Q: What does r2SCAN give for TaNbO4 (I41md)?
A: The single-crystal elastic constant C11 is 471 GPa, the single-crystal elastic constant C12 is 133 GPa, the single-crystal elastic constant C13 is 200 GPa, the single-crystal elastic constant C33 is 374 GPa, the single-crystal elastic constant C44 is 79.3 GPa and the single-crystal elastic constant C66 is 56.2 GPa.